Computed values

DFT-PBEsol gives Ag6Pt2Ta in Immm a cell volume (18 atoms) of 294.5 Å³ and a volume per atom of 16.36 Å³.